Calculated properties

Q: What does DFT (r2SCAN) give for BaY(BO₃)₂ (space group R-3)?
A: The optical reflectivity R at 450 nm is 5 %, the optical reflectivity R at 550 nm is 3 %, the optical reflectivity R at 633 nm is 3 % and the optical reflectivity R at 650 nm is 4 %.

Task: estimate the DFT (r2SCAN) result for RaSrYNbO₆ (space group C2/c).
Answer: energy above the convex hull 29 meV atom⁻¹, E_coh 6.42 eV atom⁻¹, density 6.58 g/cc and formation energy with SOC -3.331 eV atom⁻¹

Q: What does SevenNet-l3i5 (machine-learned potential) give for SrPbAlTaO₆ (space group F-43m)?
A: The V/N is 12.3 Å3/atom.

Task: estimate the DFT (r2SCAN) result for RbBS₃ (space group P2₁/c).
Answer: shear modulus 10.8 GPa, tensile modulus 27.3 GPa, Poisson's ratio ν 0.26, density 2.67 g/cc, B 16.9 GPa and universal elastic anisotropy index 2.6

Task: estimate the r2SCAN shifted to the HSE06 gap + SOC result for Li₂PbGeBr₆ (space group R3).
Answer: direct optical absorption onset E_onset at 1 μm⁻¹ 3.12 eV, computed offset of the absorption onset above the band gap 0.03 eV, direct optical absorption onset E_onset at 10 μm⁻¹ 3.49 eV, absorption coefficient at 589 nm from direct transitions 0.00 per μm and limiting efficiency of a 0.5-micrometre-thick solar cell based on the direct absorption spectrum 3.1 %

Task: estimate the DFT (r2SCAN) result for La2FePtN (space group P4/mmm).
Answer: bare intraband plasma frequency ħω_p 3.32 eV, smallest eigenvalue of the unscreened plasma frequency tensor 3.07 eV, ħω of the lowest plasmon 11.80 eV, α_s (opaque sample) 50 %, daylight transmission at 10 nm thickness 33 % and spectral width of the hyperbolic regime 0.00 eV

Task: estimate the r2SCAN + SOC result for holes in TlAsF₆ (space group R-3).
Answer: S at carrier concentration 1e+18 cm⁻³ and T = 900 K 845 μV/K, S at carrier concentration 1e+19 cm⁻³ and T = 900 K 647 μV/K, S at carrier concentration 1e+20 cm⁻³ and T = 900 K 448 μV/K and S at carrier concentration 1e+21 cm⁻³ and T = 900 K 248 μV/K

Task: estimate the DD-RSH-CAM result for Rb3ClIBr (space group Imm2).
Answer: computed energy gap 6.95 eV